Task: estimate the HSE06+BSE result for ceria (CeO$_{2}$) (-4.5% equibiaxial strain in (110)) (remark: doubtful).
Answer: binding energy of the lowest zero-momentum exciton 0.450 eV, spectral position of the lowest-energy bright exciton 3.410 eV and BSE refractive index at 589 nm 2.654
Experimentally, unstrained CeO2 (cubic, Fm-3m) has a refractive index of 2.2 (at 5000 nm).

Q: What does HSE06+BSE give for CSe [Pnma]?
A: The binding energy of the lowest zero-momentum exciton is 2.610 eV and the spectral position of the lowest-energy bright exciton is 3.346 eV.